DFT results

compound  symmetry  system  functional  result
Li₃PaPu₂Se₆  C2/m, monoclinic  -  r2SCAN  Pa atomic magnetic moment μ(Pa) 1.08 Bohr magnetons; Pu atomic magnetic moment μ(Pu) 5.08 Bohr magnetons
NaTbGeO4  Pnma  at 600 K  r2SCAN  lattice thermal conductivity κ_L 2.2 W/mK; phonon thermal conductivity of the isotopically pure crystal 2.2 W/mK; lattice contribution to the thermal conductivity with 100 nm grains 1.9 W/mK; phononic thermal diffusivity 0.81 mm²/s; heat capacity at constant volume (C_v) 2.75 MJ/(m³ K); anharmonic linewidth/frequency (heat-capacity-weighted, %) 4.9